Calculated properties

crystal, space group, system, theory, remark, result
orthorhombic LaY2Mg3Ir2Pd, "Amm2, #38", -, r2SCAN, -, average volume per atom 21 Å³ per atom
CsCoScSe3, Cmcm, -, r2SCAN+rVV10, -, splitting between the top valence band and the next same-spin band 0.28 eV
tetragonal Fe2PtPd, "P4/mmm, #123", "+2.4% biaxial strain parallel to (001), zero out-of-plane strain", PBEsol, -, lowest zone-center optical phonon frequency (negative if imaginary) 101.7 1/cm
monoclinic RbSnP2S7, "C2, #5", -, r2SCAN+rVV10, -, EFG tensor eigenvalue Vzz for Rb 2.66 ×10²¹ V/m²; electric field gradient asymmetry η at the rubidium nucleus 0.76; Rb quadrupolar coupling magnitude 8.60 MHz; highest Rb NQR frequency 4.70 MHz; EFG tensor eigenvalue Vzz for Sn -3.19 ×10²¹ V/m²; electric field gradient asymmetry η at the tin nucleus 0.44
monoclinic U4Ni11Ga20, "C2/m, #12", -, r2SCAN, -, occupation n_4s per Ga atom 1.1; barycentre of the filled part of the Ga 4s band referenced to the Fermi energy -6.64 eV; occupation n_4p per Ga atom 2.1; barycentre of the filled part of the Ga 4p band referenced to the Fermi energy -3.60 eV
monoclinic Ag2Pb2Se3, "C2/m, #12", -, r2SCAN+SOC, -, average volume per atom 27 Å³ per atom
tetragonal Cs3MnCl6, "I4/mmm, #139", -, r2SCAN+U+rVV10, -, density of states effective mass for electrons 2.9 m0; electron effective density of states (Nc) at room temperature 1.3e+20 cm^-3; energy separation to the next conduction band of the same spin 2.15 eV; hole mass 2.0 m0; hole DOS mass mdh 6.1 m0; valence-band effective DOS at room temperature 3.8e+20 cm^-3
monoclinic Sr3Zn2Si2, "C2/m, #12", -, r2SCAN, -, "ε″ (interband, 3 eV) 9.3; ε″ (interband, 5 eV) 5.6"
orthorhombic RbMnScS3, "Cmcm, #63", -, r2SCAN, -, Néel point 169 K; molecular-field ordering temperature 384 K; Curie–Weiss temperature -496 K; spin wave (SW) bandwidth WSW 48 meV; max. magnon speed 28 km/s
tetragonal Cd3SnTe4, "I-42m, #121", -, r2SCAN, -, lowest zone-center optical phonon frequency (negative if imaginary) 26.01 1/cm
monoclinic Ca11Al14O32, "C2, #5", -, r2SCAN, -, nb 1.601
Mn3Al4Si2, C2, -, r2SCAN, -, max. atomic moment 2.67 μ_B; magnetisation μ0M 0.07 T; Fermi-level spin polarization magnitude 32 %
rhombohedral Y8P4Se3S, "R-3m, #166", -, r2SCAN, -, ρλ figure of merit along the worst transport axis 26.1 ×10⁻¹⁶ Ω m²
orthorhombic SrZn2O3, "Pmn21, #31", -, an optimally tuned hybrid (PBE-based), -, tuned short-range Fock exchange fraction α 27.2 %; WF spread Ω for the orbital used to tune the hybrid 1.18 Å²
tetragonal Ni6RhPt, "P4/mmm, #123", -, r2SCAN, -, Ni spin moment magnitude (with SOC) 0.95 μ_B; Rh spin moment magnitude (with SOC) 0.88 μ_B; Pt spin moment magnitude (with SOC) 0.34 μ_B; total spin magnetic moment with spin-orbit coupling 6.47 μB per formula unit
CsBiBe2Cl8, R-3, -, r2SCAN+rVV10, -, convex hull distance ΔE_hull 24 meV per atom; crystal binding energy relative to isolated atoms 3.47 eV atom⁻¹; mass density 3.48 g/cc; formation energy with SOC -1.636 eV atom⁻¹
monoclinic Sb3O4F, "P21/c, #14", "vacancy on the O sublattice (V_O), Wyck. 4e, frac. coords [0.38, 0.17, 0.53]", r2SCAN with HSE06 band edges, further charges may be stable, "E_ZPL (electron capture, initial charge +2) 2.19 eV; relaxation energy E_rel (electron capture, initial charge +2) 1.47 eV; mean phonon energy of the q → q − 1 electron-capture transition with q = +2 22 meV; lower limit of the Huang-Rhys parameter for electron capture at q = +2 65.2; classical electron capture barrier for charge state +2 0.09 eV; emission peak energy for radiative electron capture in charge state +2 0.72 eV"
orthorhombic Sr2ZnS3, "Pnma, #62", -, r2SCAN, -, lattice dilation term of the bandgap temperature coefficient at room temperature 0.05 meV/K; implicit (lattice dilation) part of the zero-point bandgap correction 7 meV; lattice-expansion term of the band-gap renormalisation at room temperature 21 meV
monoclinic MnPS3(001) grown on hexagonal InGaO3(0001), -, -, r2SCAN+rVV10 with HSE06 band edges, -, valence-band edge of MnPS3 above that of InGaO3 1.38 eV; conduction-band edge of MnPS3 above that of InGaO3 1.07 eV
tetragonal Ba4Nd2Cu2O9, "P-4n2, #118", -, r2SCAN, -, splitting between the top valence band and the next same-spin band 0.00 eV
orthorhombic FrCeCl5, "Immm, #71", -, r2SCAN+U shifted to the HSE06 gap, -, refractive index n (λ → ∞) 1.79; clamped-ion dielectric permittivity ε(∞) 3.20; RI at 589 nm 1.87; long-wavelength birefringence 0.136; optical birefringence at 589 nm 0.172; Abbe number 11
monoclinic Ba2SbSiAs, "P21/m, #11", -, TASK, doubtful, DOS near EF (about ±0.2 eV) 0.115 states/eV per atom
tetragonal TbNi2Ge2, "I4/mmm, #139", -, r2SCAN, -, mass density 8.80 g/cc; decomposition energy ΔEd (compound minus competing phases) -44 meV per atom; electronic DOS g(EF) 0.61 per eV per atom
trigonal LaIrSbO6, "P312, #149", -, r2SCAN, -, valence-band effective DOS at room temperature 1.3e+20 cm^-3; splitting between the top valence band and the next same-spin band 0.26 eV; splitting between the highest spin-up and highest spin-down valence states 0.23 eV
orthorhombic CaLaGaO4, "Pnma, #62", -, r2SCAN with spin–orbit coupling, -, valence-band spin splitting 0.00 meV; valence-band spin-splitting coefficient α 0.00 eV Å; conduction-electron spin splitting 0.00 meV; SOC-induced spin-splitting parameter α (conduction band) 0.00 eV Å
monoclinic Ti2WAl2, "C2/m, #12", +2.4% biaxial strain parallel to (001), rMS-RPBEl, -, DOS near EF (about ±0.2 eV) 0.773 states/eV per atom
tetragonal ScZrCo2, "P4/mmm, #123", -, r2SCAN, -, magnetic moment at the Sc site -0.31 μ_B; magnetic moment at the Zr site -0.31 μ_B; magnetic moment at the Co site 1.31 μ_B
triclinic Cu2ZnSiSe2S2, "P1, #1", temperature: 300, Boltzmann equation in r2SCAN, -, "κl,avg (300 K, phonon BTE, r2SCAN) 5.02 W/m-K; lowest directional κL at room temperature (r2SCAN, phonon BTE) 4.74 W/m-K; κL anisotropy (max/min) at room temperature from the r²SCAN phonon BTE 1.11; r2SCAN Boltzmann-equation mean phonon linewidth relative to frequency at room temperature 2.58 %; fractional contribution of intermode tunnelling to κph at room temperature from the phonon Boltzmann equation in r2SCAN 1.94 %"
monoclinic CoGaNbS4, "Pm, #6", -, r2SCAN+rVV10, -, computed Eg (direct) 1.10 eV
CaSc2Ru, P4/mmm, -, r2SCAN, -, formation energy from the elements -0.3 eV atom⁻¹
NaPuSn2Cl8, P-1, -, HSE06, -, computed bandgap energy 3.3 eV
tetragonal Pd5AgSi, "P4/mmm, #123", -, r2SCAN, -, avg. Bader vol. (Pd) 16.6 Å³; avg. Bader vol. (Ag) 15.4 Å³; avg. Bader vol. (Si) 9.4 Å³